Crystal; Space group; System; Functional; QP gap E_g (G0W0/r2SCAN, with spin-orbit interaction) [eV]; Splitting between majority- and minority-spin CBMs in r²SCAN-based G0W0 with spin-orbit interaction [eV]; E(lowest empty d) − E_CBM (G₀W₀/r²SCAN + SOC) [eV]
tetragonal CrGeSbO₆; P4₂nm, #102; start: r²SCAN; spin-polarised G₀W₀@r2SCAN (with r2SCAN+U's spin-orbit coupling added); 3.37; 0.00; 0.72